Simulation summary

According to r2SCAN, Ga₂FeSe₃S (P1) has a volume of the unit cell (Z = 1) of 165.3 Å³. According to PBE, Au₃La₂Sb (Pmm2) has a cell volume of 156.0 Å³ and a number of atoms in the cell of 6. At the r2SCAN level, SnTl₂F₄ (P2₁/m) shows a unit-cell volume of 285.0 Å³ and a number of formula units Z of 2. At the r2SCAN level, PaYBa₂O₆ (Fm3̄m) shows a conventional cell volume of 681.6 Å³ and a number of atoms in the cell of 40. At the r2SCAN level, SrBaSbCl (R3m) shows a volume of the conventional unit cell (hexagonal axes) of 451.1 Å³, a number of formula units Z of 3 and a volume per atom of 37.59 Å³. According to r²SCAN-L, Zr₂SiGeO₈ (I4̄m2) has a volume of the conventional unit cell of 274.3 Å³, a number of atoms in the cell of 24 and a volume per atom of 11.43 Å³. According to PBEsol, Sr3CaSb8 (Cm) has a unit cell volume of 711.2 Å³, a number of formula units Z of 2 and a volume per atom of 29.63 Å³. According to PBE, SnCS₄ (C2/m) has a unit cell volume of 656.3 Å³ and a number of atoms in the cell of 24. At the r2SCAN level, LiLa2PuS5 (Cmc21) shows a cell volume V (36 atoms) of 825.5 Å³. At the LDA level, InSb (Pmmn) shows a cell volume (4 atoms) of 105.6 Å³ and a volume per atom of 26.40 Å³. According to r²SCAN+rVV10, RbTl2NpCl8 (P2/m) has a cell volume of 371.2 Å³ and a number of atoms in the cell of 12. At the AM05 level, Ni5InP (P4/mmm) shows a unit cell volume of 83.84 Å³ and a number of formula units Z of 1. At the SevenNet-l3i5+D3(BJ) (machine-learned potential) level, SnAl₂Si₃O₁₁ (P1) shows a cell volume (17 atoms) of 231.7 Å³. At the optB86b-vdW level, KNO₃ (R3m) (remark: doubtful: it relaxed to a cell whose proportions differ from the given one's by over 8%) shows a conventional cell volume (hexagonal axes, 15 atoms) of 219.7 Å³. According to r2SCAN, Ni₅Ca₂B₄ (C2/m) has a unit cell volume of 262.5 Å³ and a number of atoms in the cell of 22. At the r2SCAN level, SiO₂ (I4̄3m) shows a cell volume (Z = 12) of 673.9 Å³ and a volume per atom of 18.72 Å³.